According to DFT-r2SCAN, HfTaMn (#107) has a mean Bader charge (Hf) of 0.97 e, a mean Bader charge (Ta) of -0.05 e and a mean Bader charge (Mn) of -0.92 e.

According to DFT-r2SCAN, YScIn₂ (#123) has a mean Bader charge (Y) of 1.34 e, a mean Bader charge (Sc) of 1.24 e and a mean Bader charge (In) of -1.29 e.

At the DFT-r2SCAN level, K₂Si₂O₅ (#9) shows a mean Bader charge (K) of 0.87 e, a mean Bader charge (Si) of 3.32 e and a mean Bader charge (O) of -1.68 e.

According to DFT-r2SCAN, Ni6CuZn (P-6m2) has a mean Bader charge (Ni) of -0.05 e, a mean Bader charge (Cu) of 0.03 e and a mean Bader charge (Zn) of 0.30 e.

At the DFT-r2SCAN level, NdCuS2 (P21/c) shows a mean Bader charge (Nd) of 1.93 e, a mean Bader charge (Cu) of 0.45 e and a mean Bader charge (S) of -1.19 e.

At the DFT-r2SCAN level, BaSrCu₄Si₂ (#187) shows a mean Bader charge (Ba) of 1.14 e, a mean Bader charge (Sr) of 1.35 e, a mean Bader charge (Cu) of -0.37 e and a mean Bader charge (Si) of -0.50 e.

According to r2SCAN+U, Fe5W(PO4)6 (P1) has a mean Bader charge (Fe) of 1.88 e, a mean Bader charge (W) of 3.00 e, a mean Bader charge (P) of 3.90 e and a mean Bader charge (O) of -1.49 e.

At the DFT-r2SCAN level, Rh₁₂IrPt₃ (#123) shows a mean Bader charge (Rh) of 0.09 e, a mean Bader charge (Ir) of -0.14 e and a mean Bader charge (Pt) of -0.32 e.

According to r2SCAN+rVV10, In10RhS10 (Pbam) has a mean Bader charge (In) of 1.06 e, a mean Bader charge (Rh) of -0.95 e and a mean Bader charge (S) of -0.96 e.

According to r2SCAN+rVV10, Na₃LiTh₂Se₆ (#12) has a mean Bader charge (Na) of 0.86 e, a mean Bader charge (Li) of 0.91 e, a mean Bader charge (Th) of 2.24 e and a mean Bader charge (Se) of -1.33 e.

At the DFT-r2SCAN level, Ba₈Au₅Ge (#82) shows a mean Bader charge (Ba) of 1.16 e, a mean Bader charge (Au) of -1.45 e and a mean Bader charge (Ge) of -1.97 e.

At the DFT-r2SCAN level, Y₅In₂Bi (#140) shows a mean Bader charge (Y) of 1.31 e, a mean Bader charge (In) of -2.08 e and a mean Bader charge (Bi) of -2.09 e.

At the DFT-r2SCAN level, La₄Pd₂O (#139) shows a mean Bader charge (La) of 1.33 e, a mean Bader charge (Pd) of -1.93 e and a mean Bader charge (O) of -1.44 e.

At the DFT-r2SCAN level, Eu2CdZn (P4/mmm) shows a mean Bader charge (Eu) of 1.10 e, a mean Bader charge (Cd) of -1.05 e and a mean Bader charge (Zn) of -1.15 e.

At the DFT-r2SCAN level, Ag₂AuGa₂ (#15) shows a mean Bader charge (Ag) of -0.06 e, a mean Bader charge (Au) of -0.71 e and a mean Bader charge (Ga) of 0.42 e.

At the DFT-r2SCAN level, Y₂PtGe (#11) shows a mean Bader charge (Y) of 1.73 e, a mean Bader charge (Pt) of -1.98 e and a mean Bader charge (Ge) of -1.48 e.